Computed values

Q: What does r2SCAN+rVV10 with HSE06 band edges give for BaTiO$_3$(100) (P4mm)/AlInAs$_2$(100) (P$\bar{4}$m2) [zincblende (110)]?
A: The valence offset (film less substrate) is -2.90 eV and the conduction offset (film less substrate) is -1.01 eV.

Q: What does r2SCAN+rVV10 with HSE06 band edges give for Ge$_2$Sb$_2$Te$_5$(0001) (P$\bar{3}$m1)/AgLaOS(103) (P4/nmm)?
A: The valence offset (film less substrate) is 0.699 eV and the conduction offset (film less substrate) is -1.36 eV.

Task: estimate the r2SCAN+rVV10 with HSE06 band edges result for BeSiN$_2$(010) (Pna2$_1$)/Ge(111) (Fd$\bar{3}$m).
Answer: valence offset (film less substrate) -2.80 eV and conduction offset (film less substrate) 3.03 eV

Q: What does r2SCAN+rVV10 with HSE06 band edges give for HfPdSn(110) (F$\bar{4}$3m)/SiC(110) (F$\bar{4}$3m)?
A: The valence offset (film less substrate) is 1.25 eV and the conduction offset (film less substrate) is -0.40 eV.

Q: What does r2SCAN+rVV10 with HSE06 band edges give for ZnGa$_2$O$_4$(111) (Fd$\bar{3}$m)/CaNb$_2$O$_6$(100) (Pbcn)?
A: The valence offset (film less substrate) is 1.16 eV and the conduction offset (film less substrate) is 0.30 eV.

Q: What does r2SCAN+rVV10 with HSE06 band edges give for Bi$_2$Te$_3$(0001) (R$\bar{3}$m)/ScAl$_3$N$_4$(010) (Cm) [wurtzite (11-20)]?
A: The valence offset (film less substrate) is 0.728 eV and the conduction offset (film less substrate) is -4.05 eV.

Task: estimate the r2SCAN+rVV10 with HSE06 band edges result for CaO$_2$(001) (I4/mmm)/WO$_3$(001) (P4/nmm).
Answer: valence offset (film less substrate) 0.86 eV and conduction offset (film less substrate) 4.30 eV

Q: What does r2SCAN+rVV10 with HSE06 band edges give for NaCl(110) (Fm$\bar{3}$m)/CuAlO$_2$(10$\bar{1}$0) (P6$_3$/mmc), fit 2?
A: The valence offset (film less substrate) is -2.89 eV and the conduction offset (film less substrate) is 0.291 eV.

Task: estimate the r2SCAN+rVV10 with HSE06 band edges result for TiO$_2$(112) (I4$_1$/amd)/SrTiO$_3$(100) (Pm$\bar{3}$m) (remark: this method missed its lab check).
Answer: valence offset (film less substrate) -0.31 eV and conduction offset (film less substrate) -0.05 eV
As measured, the interface of SrTiO3 with TiO2 (anatase) has a valence band offset of 0.2 eV (TiO2's edge is the higher).

Q: What does r2SCAN+rVV10 with HSE06 band edges give for P-43m Cu3NbS4(110) on Pnma GdGaO3(001) (remark: 4f levels left out)?
A: The valence offset (film less substrate) is 1.94 eV and the conduction offset (film less substrate) is -1.30 eV.

Q: What does r2SCAN+rVV10 with HSE06 band edges give for La$_2$Zr$_2$O$_7$(110) (Fd$\bar{3}$m)/BaSiN$_2$(010) (Cmce)?
A: The valence offset (film less substrate) is -2.98 eV and the conduction offset (film less substrate) is -1.57 eV.

Task: estimate the r2SCAN+rVV10 with HSE06 band edges result for ZrSiO$_4$(110) (I4$_1$/amd)/FeF$_2$(101) (P4$_2$/mnm).
Answer: valence offset (film less substrate) -2.42 eV and conduction offset (film less substrate) 0.359 eV

Q: What does r2SCAN+rVV10 with HSE06 band edges give for I-42d MgGeAs2(100) on R-3m CuAlO2(01-12)?
A: The valence offset (film less substrate) is 1.39 eV and the conduction offset (film less substrate) is -0.593 eV.

Task: estimate the r2SCAN+rVV10 with HSE06 band edges result for Pm-3m KMgH3(110) on P213 RuSi(110).
Answer: valence offset (film less substrate) -1.78 eV and conduction offset (film less substrate) 1.14 eV

Q: What does r2SCAN+rVV10 with HSE06 band edges give for P3121 Se(10-10) on F-43m AlAs(110)?
A: The valence offset (film less substrate) is 0.0999 eV and the conduction offset (film less substrate) is -0.305 eV.

Task: estimate the r2SCAN+rVV10 with HSE06 band edges result for ZrO$_2$(110) (P2$_1$/c)/NaMgAs(101) (P4/nmm).
Answer: valence offset (film less substrate) -2.91 eV and conduction offset (film less substrate) 0.535 eV

Task: estimate the r2SCAN+rVV10 with HSE06 band edges result for F-43m GaN(110) on Fd-3m Ag2MoO4(110).
Answer: valence offset (film less substrate) -0.14 eV and conduction offset (film less substrate) -0.63 eV

Q: What does r2SCAN+rVV10 with HSE06 band edges give for MgGeO$_3$(110) (C2/c)/NaYS$_2$(10$\bar{1}$1) (R$\bar{3}$m)?
A: The valence offset (film less substrate) is -2.12 eV and the conduction offset (film less substrate) is -0.711 eV.

Q: What does r2SCAN+rVV10 with HSE06 band edges give for Se(10$\bar{1}$0) (P3$_1$21)/GeO$_2$(101) (P4$_2$/mnm)?
A: The valence offset (film less substrate) is 2.27 eV and the conduction offset (film less substrate) is 0.10 eV.

Q: What does r2SCAN+rVV10 with HSE06 band edges give for LiBr(110) (Fm$\bar{3}$m)/Gd$_2$O$_3$(110) (Ia$\bar{3}$) (remark: 4f levels left out)?
A: The valence offset (film less substrate) is 1.30 eV and the conduction offset (film less substrate) is 2.04 eV.

Q: What does r2SCAN+rVV10 with HSE06 band edges give for P-4m2 CdZnTe2(100) [zincblende (110)] on Pnma Sb2S3(100)?
A: The valence offset (film less substrate) is 0.707 eV and the conduction offset (film less substrate) is 0.451 eV.

Q: What does r2SCAN+rVV10 with HSE06 band edges give for YScO$_3$(100) (Pnma)/Ca$_3$WO$_6$(010) (P2$_1$/c)?
A: The valence offset (film less substrate) is 0.52 eV and the conduction offset (film less substrate) is 2.20 eV.

Q: What does r2SCAN+rVV10 with HSE06 band edges give for P212121 KAs(010) on I41/amd HfSiO4(100)?
A: The valence offset (film less substrate) is 5.03 eV and the conduction offset (film less substrate) is -0.915 eV.

Q: What does r2SCAN+rVV10 with HSE06 band edges give for Ibam SiS2(100) on R-3m AgScO2(0001)?
A: The valence offset (film less substrate) is -2.63 eV and the conduction offset (film less substrate) is -2.28 eV.